First-principles data

| Compound | Space group | Functional | Result |
|---|---|---|---|
| hexagonal ordered Si0.5Ge0.5 | P-6m2, #187 | GFN1-xTB (tight binding) | cell volume 92.72 Å³; number of atoms in the cell 4 |
| tetragonal Au4 Sc1 | I4/m, #87 | LAK | cell volume V (Z = 2) 190.8 Å³ |
| monoclinic C16H13FN2O6 | P21, #4 | r2SCAN+rVV10 | conventional cell volume (Z = 2) 705.3 Å³; volume per atom 9.280 Å³ |
| Ti2RuSi2 | P4/mbm | PBEsol | cell volume V (Z = 2) 142.8 Å³ |